formula & space group & functional & unit cell volume (9 atoms) [Å³] & volume per atom [Å³] \\
\hline
SrTiIrO$_{6}$ & P312 & r²SCAN & 123.8 & 13.75 \\